M-fergusonite LuNbO4 | HSE12s+SOC | unit cell volume 281.7 Å³ | number of formula units Z 4
PbGe3 in P-4m2 | DFT-LDA | unit cell volume 104.6 Å³ | number of formula units Z 1
Li3InCo2O6 in C2/m | revPBE | unit cell volume 230.9 Å³ | number of atoms in the cell 24
Ba5In4S7Te4 in Imm2 | DFT (PBEsol) | unit cell volume 1230 Å³ | number of atoms in the cell 40 | volume per atom 30.75 Å³
ordered Sn0.25Si0.75 in P3m1 | PET-OMat-S (machine-learned potential) | unit cell volume 95.72 Å³ | number of atoms in the cell 4
CoFeSe4 in P2/m | r2SCAN+rVV10 | unit cell volume 111.4 Å³ | number of atoms in the cell 6
ordered ZnSe0.4Te0.6 in I-4m2 | HSE06 hybrid DFT | unit cell volume 531.5 Å³ | number of atoms in the cell 20 | volume per atom 26.58 Å³
CuMgO4Zn2 in I-42m | DFT (PBEsol) | unit cell volume (16 atoms) 187.3 Å³
K3ReO4 in I-42m | r2SCAN+rVV10 | unit cell volume 287.0 Å³ | number of formula units Z 2
CaHfSe6Y2 in Pmn21 | r2SCAN+rVV10 | unit cell volume 472.0 Å³ | number of formula units Z 2
AuCuInGaSe4 in I-4 | DFT (PBEsol) | unit cell volume (Z = 2) 385.3 Å³ | volume per atom 24.08 Å³
TiCu2Ga in Fm-3m | GAM | unit cell volume 222.6 Å³ | number of formula units Z 4
TaSiC2 in P63mc | DFT (PBEsol) | unit cell volume (8 atoms) 97.34 Å³ | volume per atom 12.17 Å³
AgTiO(AsO4) in C2/c | r2SCAN meta-GGA | unit cell volume 394.9 Å³ | number of formula units Z 4 | volume per atom 12.34 Å³
B4MnNd in Pbam | r2SCAN meta-GGA | unit cell volume (Z = 4) 251.8 Å³ | volume per atom 10.49 Å³
AsLi2SSe3Tl in Cm | DFT (PBEsol) | unit cell volume 377.7 Å³ | number of atoms in the cell 16
La3Zn4Si2 in P-62m | PET-OMAD-S (machine-learned potential) | unit cell volume 187.6 Å³ | number of formula units Z 1
AlTi2Zr in Cmcm | r2SCAN meta-GGA | unit cell volume 291.5 Å³ | number of atoms in the cell 16
BiC4Gd4Sb in P4/mmm | r2SCAN meta-GGA | unit cell volume 207.7 Å³ | number of formula units Z 1
Hf4Rh5Sc in P4/mmm | DFT (PBEsol) | unit cell volume 168.0 Å³ | number of atoms in the cell 10
alpha-B2Mo in P6/mmm | PET-OMAD-S (machine-learned potential) | unit cell volume 25.90 Å³ | number of atoms in the cell 3 | volume per atom 8.633 Å³
CuInTl in F-43m | DFT (PBEsol) | unit cell volume 259.2 Å³ | number of atoms in the cell 12
S2Se2SnTi in C2 | PET-OMAD-S (machine-learned potential) (remark: doubtful: it relaxed to a cell whose proportions differ from the given one's by over 8%) | unit cell volume 361.2 Å³ | number of formula units Z 2
Cd2PbSn2Te5 in Cm | PET-OMat-S (machine-learned potential) | unit cell volume 636.7 Å³ | number of atoms in the cell 20